First-principles data

ordered Cd<sub>0.5</sub>Zn<sub>0.5</sub>Te<sub>0.5</sub>Se<sub>0.5</sub> in R3m was studied in HSE06 with spin–orbit coupling, where its undoped Seebeck coefficient (900 K) equals -473 μV/K.
Ru₂PrB₂ in Fddd, #70 was studied in r²SCAN, where its quadrupole coupling size (B) equals 1.08 MHz and its highest NQR line (B) equals 0.587 MHz.
La<sub>3</sub>Pd<sub>5</sub>Si in Imma was studied in r²SCAN (remark: metallic, and in good metals electrons carry most of the heat), where its bulk over shear modulus equals 3.51, its longitudinal sound speed equals 3.84 km/s, its transverse sound speed equals 1.74 km/s, its mean sound speed equals 1.97 km/s, its Debye temperature equals 212 K and its minimum lattice thermal conductivity equals 0.53 W/(m K).
Within EAM (force field), ZrNiCuAl in F-43m is found to have a lowest optical phonon at the zone centre (negative if imaginary) of 161.5 cm⁻¹.
Within r²SCAN, AgAu<sub>5</sub>In<sub>2</sub> in Pbam is found to have a colour CIELAB (L*) of 89, a colour CIELAB (a*) of -2, a colour CIELAB (b*) of 8 and a colour CIELAB (C*) of 8.
Within DFT-LDA, ordered Ga<sub>0.2</sub>Al<sub>0.8</sub>P<sub>0.2</sub>As<sub>0.8</sub> in Imm2 (at a pressure of 1.5 GPa) is found to have a volume of 21 Å³ per atom.
CaAg2Sn2 in C2/m was studied in r²SCAN, where its mean Bader charge (Ca) equals 1.44 e, its mean Bader charge (Ag) equals -0.34 e and its mean Bader charge (Sn) equals -0.38 e.
Sr2Ta3O8 in C2/m was studied in DFT-LDA (remark: doubtful: a missing or small moment may come from starting with too little spin, or none), where its density of states within about 0.4 eV of the Fermi level equals 0.350 states/eV per atom.
Within r²SCAN, the (110) cubic perovskite cesium cadmium fluoride surface in Pm-3m (terminated by half a plane of F over CsCdF) is found to have an outer atoms move out from slab middle (F) of -0.28 Å.
Within r2SCAN+rVV10, C<sub>12</sub>H<sub>10</sub>CoKN<sub>10</sub> in C2/c is found to have a gap slope with pressure of -85.7 meV/GPa, a computed gap slope with log volume of 1.54 eV, a computed least direct gap slope with log volume of 1.39 eV and a hydrostatic bulk modulus of 18.0 GPa.
BaSrCeCrO6 in P1 was studied in r2SCAN+U shifted to the HSE06 gap, where its refractive index at 589 nm (at 54° from c) equals 2.23, its refractive index at 589 nm (at 28° from a) equals 2.33 and its refractive index at 589 nm (at 30° from b) equals 2.35.
Nb<sub>2</sub>RuPtSn<sub>2</sub> in I-42d was studied in r²SCAN, where its electron density of states mass equals 0.67 m_e, its effective density of conduction states at 300 K equals 1.4e+19 per cm³, its distance to the next conduction band equals 0.00 eV, its hole mass equals 1.2 m_e, its hole density of states mass equals 3.9 m_e and its effective density of valence states at 300 K equals 2e+20 per cm³.